Computed values

* orthorhombic Ni2O4B (space group Pnma, orthorhombic): r²SCAN+U unit cell volume (28 atoms) 254.8 Å³
* orthorhombic CeHSe2O6 (space group Pca2_1, orthorhombic): r²SCAN+rVV10 unit cell volume 1110 Å³, number of formula units Z 8
* hexagonal IrTlS2 (space group P6_3/mmc, hexagonal): LDA unit cell volume (Z = 2) 155.3 Å³
* tetragonal Ag2Au4Y (space group I4/mmm, tetragonal): PBEsol unit cell volume (Z = 2) 262.1 Å³
* tetragonal Cs2SeF2Br4 (space group I4/mmm, tetragonal): PBEsol unit cell volume 571.5 Å³, number of atoms in the cell 18
* rhombohedral PtNiO3 (space group R-3, rhombohedral): r2SCAN unit cell volume (hexagonal axes, Z = 6) 315.0 Å³
* orthorhombic Pb2Se3S (space group Fmm2, orthorhombic): PET-OMAD-S (machine-learned potential) unit cell volume 609.3 Å³, number of formula units Z 4
* cubic Ru7Mg4Ge6 (space group Im-3m, cubic): r2SCAN unit cell volume 529.4 Å³, number of formula units Z 2, volume per atom 15.57 Å³
* rhombohedral BFO (space group R-3c, rhombohedral): PBEsol (remark: doubtful) unit cell volume (hexagonal axes, Z = 6) 334.7 Å³, volume per atom 11.16 Å³
* monoclinic AlCu2Ni (space group P2/m, monoclinic): revTPSS unit cell volume 46.34 Å³, number of formula units Z 1
* trigonal Ga6NP5 (space group P3m1, trigonal): PBEsol unit cell volume (Z = 1) 223.2 Å³
* Y2ScBN4 (space group Cm): PBEsol unit cell volume (Z = 2) 247.2 Å³
* trigonal Al2TaZr3C2 (space group P-3m1, trigonal): SevenNet-l3i5 (machine-learned potential) unit cell volume (Z = 2) 269.8 Å³, volume per atom 16.86 Å³
* tetragonal HgCuAgSiSe4 (space group I-4, tetragonal): PET-OMAD-S (machine-learned potential) unit cell volume (16 atoms) 375.6 Å³
* tetragonal ZrHfGe2O8 (space group I-4m2, tetragonal): SevenNet-0 (machine-learned potential) unit cell volume (24 atoms) 289.1 Å³
* hexagonal cesium (space group P6_3/mmc, hexagonal): PBEsol unit cell volume 217.0 Å³, number of atoms in the cell 2
* triclinic AuAl3O6 (space group P-1, triclinic): SevenNet-0 (machine-learned potential) unit cell volume 104.5 Å³, number of atoms in the cell 10, volume per atom 10.45 Å³
* Ta3RuCd2 (space group P4/mmm): PET-OMat-S (machine-learned potential) unit cell volume 109.0 Å³, number of atoms in the cell 6
* orthorhombic GaIn4N5 (space group Imm2, orthorhombic): PBEsol unit cell volume 291.9 Å³, number of formula units Z 2, volume per atom 14.59 Å³
* Fe11Ru5 (space group P4/mmm): r2SCAN unit cell volume 202.1 Å³, number of atoms in the cell 16
* orthorhombic Al4Sn3InLa2 (space group Amm2, orthorhombic): LDA unit cell volume 469.5 Å³, number of formula units Z 2, volume per atom 23.47 Å³
* monoclinic SrSiN2 (space group C2/c, monoclinic): r2SCAN unit cell volume 825.6 Å³, number of formula units Z 16, volume per atom 12.90 Å³
* tetragonal germanium(IV) sulfide (space group I-42d, tetragonal): r2SCAN unit cell volume 289.3 Å³, number of formula units Z 4
* cubic Pd4Ru4Sb3As (space group P-43m, cubic): MS-B86bl unit cell volume 212.2 Å³, number of formula units Z 1
* tetragonal Zn3AgRh2 (space group P4/mmm, tetragonal): LDA unit cell volume 79.81 Å³, number of formula units Z 1, volume per atom 13.30 Å³
* Fe3PdC (space group Pm-3m): r2SCAN unit cell volume (5 atoms) 57.80 Å³, volume per atom 11.56 Å³
* Sr8PdPtAu2 (space group P2/m): r2SCAN unit cell volume 479.8 Å³, number of atoms in the cell 12
* tetragonal ZrHf2ScN4 (space group P4/mmm, tetragonal): r2SCAN unit cell volume 92.96 Å³, number of formula units Z 1
* tetragonal Hf2YRbO6 (space group P4/mmm, tetragonal): PBE unit cell volume 138.4 Å³, number of formula units Z 1
* tetragonal Al2TiRb2P4 (space group P4_2/mcm, tetragonal): r²SCAN+rVV10 unit cell volume 452.3 Å³, number of formula units Z 2
* tetragonal Ga2NAs (space group P-4m2, tetragonal): LDA unit cell volume (8 atoms) 126.8 Å³
* trigonal LuScO3 (space group P3m1, trigonal): PBE unit cell volume (Z = 1) 60.09 Å³